Simulation summary

crystal, space group, functional, remark, result
RbAsS₃, Immm, GGA-PBEsol, -, volume of the conventional unit cell (20 atoms) 559.1 Å³
PdSe4, P-1, r2SCAN+rVV10, -, cell volume (Z = 2) 258.7 Å³
TlInHf₂O₆, Amm2, GGA-PBEsol, -, unit cell volume (Z = 2) 389.1 Å³
Sn₅SSe₄, Immm, r²SCAN, -, conventional cell volume 534.4 Å³; number of atoms in the cell 20; volume per atom 26.72 Å³
CuTe₂Cl, P2₁/c, r2SCAN+rVV10, -, volume of the conventional unit cell 435.8 Å³; number of formula units Z 4
Hf₂MoIn, P4/mmm, GGA-PBEsol, -, volume of the unit cell (4 atoms) 77.76 Å³
Mg₂Zr₆Co₃Ru₅, Pm, r²SCAN, -, volume of the unit cell 258.9 Å³; number of atoms in the cell 16
KAgTl₂O₂, Cm, HSE, -, volume of the unit cell (12 atoms) 272.6 Å³
Si₄Ge₃Sn, P3m1, GGA-PBEsol, -, unit cell volume 180.4 Å³; number of formula units Z 1
cadmium metal (Cd), R3̄m, PET-MAD-S 1.6 (machine-learned potential), doubtful: it relaxed to a cell whose proportions differ from the given one's by over 8%, conventional cell volume (hexagonal axes) 63.99 Å³; number of atoms in the cell 3
BaSrHf₂O₆, Imm2, SevenNet-l3i5 (machine-learned potential), -, volume of the unit cell 288.1 Å³; number of formula units Z 2
YPdGa₂, Cmmm, PET-OMAD-S (machine-learned potential), -, unit cell volume (Z = 4) 304.3 Å³
silver dicyanamide (AgC₂N₃), Pnma, GGA-PBEsol, -, unit cell volume 360.3 Å³; number of atoms in the cell 24
NaNi₂CoF₈, Cmmm, r2SCAN+U, -, conventional cell volume (24 atoms) 279.1 Å³
NbPt3, Pmmn, PET-MAD-S 1.6 (machine-learned potential), -, conventional cell volume (8 atoms) 125.4 Å³
MgThI₅Br, P1, r2SCAN+U+rVV10, -, cell volume V 347.8 Å³; number of formula units Z 1